First-principles data

With DFT-r2SCAN, we obtain for LaIn6Sn (Cmmm) a mean atomic volume of 27.0 A^3/atom.